First-principles data

Task: estimate the DFT-r2SCAN result for Ti2S [Pnnm].
Answer: Ti 3d PDOS at E_F (states/eV/Ti atom) 0.83 and S 3p PDOS at E_F (states/eV/S atom) 0.049

Task: estimate the r2SCAN+rVV10 result for HfAu3Te4 [P-43m].
Answer: Au 5d PDOS at E_F (states/eV/Au atom) 0.25, Hf 5d PDOS at E_F (states/eV/Hf atom) 0.52, Te 5s PDOS at E_F (states/eV/Te atom) 0.006 and Te 5p PDOS at E_F (states/eV/Te atom) 0.51

Q: What does DFT-r2SCAN give for Cu2Pt3La [P6/mmm]?
A: The La 5d PDOS at E_F (states/eV/La atom) is 0.50, the La 4f PDOS at E_F (states/eV/La atom) is 0.052, the Pt 5d PDOS at E_F (states/eV/Pt atom) is 0.32 and the Cu 3d PDOS at E_F (states/eV/Cu atom) is 0.099.

Q: What does DFT-r2SCAN give for Al2NiY6 [P-62m]?
A: The Y 4d PDOS at E_F (states/eV/Y atom) is 0.75, the Ni 3d PDOS at E_F (states/eV/Ni atom) is 0.26 and the Al 3p PDOS at E_F (states/eV/Al atom) is 0.44.